compound, space group, case, theory, remark, result
Ga₄GeSb₂Te, I4̄2m, at a temperature of 300 K, r2SCAN+rVV10, -, median free path ℓ of the phonons that carry heat 130 nm; median speed of heat-carrying phonons 2.0 km/s; median phonon scattering time for heat-carrying modes 46 ps
LaTiGe3, P63/mmc, electrons, r2SCAN + spin-orbit coupling, "The undoped crystal's own electrons and holes change the coefficient by 10 μV/K or more up to 10²¹ per cm³ at 300 K, up to 10²¹ at 600 K and up to 10²¹ at 900 K, and the second set's often at heavier doping and lower temperature too. Those values hang on the overlap, and on giving electrons and holes the same relaxation time. HSE06 gives these bands no gap", maximum S²σ/τ at 300 K 2.1 ×10¹⁰ W/(m K² s); maximum S²σ/τ at 600 K 4.0 ×10¹⁰ W/(m K² s); maximum S²σ/τ at 900 K 5.3 ×10¹⁰ W/(m K² s)
Mg₂SnGeP₄, Pc, -, r2SCAN, -, formation energy from the elements -0.40 eV per atom
SrCaSnN, Cmcm, -, r2SCAN, -, width of the hyperbolic frequency range 1.79 eV; average interband dielectric loss factor ε″ over the 800–2500 nm band 3.2
Ca₃N, P6₃/mcm, -, r2SCAN+rVV10, -, K_0 28 GPa
AgMg₂AlSe₄, I4̄2m, H interstitial defect (Hᵢ), HSE06, -, (+/−) transition level above the valence band 1.74 eV; (+/−) transition level below the conduction band 1.17 eV
CsCdIn₂Cl₅, I4/mcm, -, r2SCAN+rVV10, -, number of electrons in occupied 5p states per Cs atom 6.0; occupied Cs 5p band center relative to the valence band maximum -7.42 eV; number of electrons in occupied 4d states per Cd atom 10; occupied Cd 4d band center relative to the valence band maximum -8.47 eV; number of electrons in occupied 5s states per In atom 1.9; occupied In 5s band center relative to the valence band maximum -2.27 eV
tetragonal ZnAl₂Te₄(100) on tetragonal CuInSe₂(110), -, -, r2SCAN+rVV10 with HSE06 band edges, -, valence band offset ΔE_v (positive if lower in CuInSe₂) -1.05 eV; conduction band offset ΔE_c (positive if lower in CuInSe₂) 0.41 eV
LaPtTl, P-62m, -, r2SCAN, -, number of electrons in occupied 6s states per Tl atom 1.3; occupied Tl 6s band center relative to the Fermi level -6.78 eV; number of electrons in occupied 6p states per Tl atom 1.9; occupied Tl 6p band center relative to the Fermi level -2.36 eV
ordered Sn₀.₅Si₆.₅Pb, P4̄2m, -, GFN1-xTB (tight binding), -, lowest Γ-point phonon frequency excluding acoustic modes (imaginary reported as negative) 39.36 cm-1
Y₆Ag₅Ga, Cmmm, -, r2SCAN, -, elastic tensor component C44 36.1 GPa; elastic tensor component C55 36.8 GPa; elastic tensor component C66 25.3 GPa
C₁₆H₂₄Br₂O₈, P1̄, -, r2SCAN+rVV10, -, V_zz at the Br nucleus 77.2 ×10²¹ V/m²; Br-site field-gradient asymmetry parameter 0.11; Br NQCC (absolute value) 576 MHz; highest Br NQR frequency 289 MHz
NbVGe₄, C2/m, -, r2SCAN, "metallic, and in good metals electrons carry most of the heat", Pugh ratio (K/G) 1.26; longitudinal acoustic velocity 6.24 km/s; speed of sound (transverse waves) 3.87 km/s; average sound velocity 4.27 km/s; θ_D 511 K; minimum lattice thermal conductivity κ_min 1.3 W/m·K
CuAg₂Zn, Imm2, -, r2SCAN, -, bulk resistivity times mean free path along the axis where the product is largest 10.9 ×10⁻¹⁶ Ω m²
EuCr₂F₁₂, P1̄, -, r2SCAN+U+rVV10, -, m(Eu) 6.00 μB
Y₆Sn₂SbSe₃, C2/m, -, r2SCAN+rVV10, -, shortest Y–Se bond length 2.97 angstrom; shortest Y–Sn bond length 2.99 angstrom; shortest Y–Sb bond length 3.03 angstrom